First-principles data

At the hybrid DFT (HSE06) level, orthorhombic SnHf2SiO8 (Immm) shows a volume of the conventional unit cell of 268.2 Å³ and a number of formula units Z of 2.